{"compound": "Al2 Co1 Ru1", "space_group": "Fm-3m", "method": "GGA-PBEsol", "volume of the unit cell (16 atoms) [Å³]": 197.6, "volume per atom [Å³]": 12.35}
{"compound": "Ge3SiC2", "space_group": "P1", "method": "GGA-PBEsol", "volume of the unit cell (6 atoms) [Å³]": 87.81, "volume per atom [Å³]": 14.64}